r²SCAN run on Cr3V2O8 in P21 (remark: another spin order may be lower) finished: net moment per formula unit = 12.00 μB
r²SCAN+rVV10 run on orthorhombic ZrMoN₂ in Pnma finished: net moment per formula unit = 0.00 μB
r²SCAN run on rhombohedral Pt₂CuAg in R-3m finished: net moment per formula unit = 0.00 μB
GGA-PBE run on NiFe in R-3m finished: net moment per formula unit = 3.19 μB